Computed values

Q: What does GGA-PBEsol give for hexagonal CeCdTl intermetallic (P63/mmc, #194)?
A: The current-weighted MFP at room temperature is 1.7 nm and the absolute value of the transport spin polarization is 0.0 %.

Q: What does GGA-PBEsol give for GdAl3 (R-3m)?
A: The current-weighted MFP at room temperature is 11 nm and the absolute value of the transport spin polarization is 0.0 %.